Within PBEsol+DMFT at 600 K with a fixed double counting, YMnC (space group Pnma) (double counting: fixed, bands: pbesol, kelvin: 600) is found to have a percentage of magnetic-ion-derived states at the poorer edge of the DMFT gap E$_{g}$, reported as 0 if E$_{g}$ is zero or set by a wide band of 0.00 %.
Within DFT-r2SCAN, RhInGa3 (space group P1) is found to have an Im ε$_{inter}$ at ħω = 3 eV of 15 and an Im ε$_{inter}$ at ħω = 5 eV of 6.5.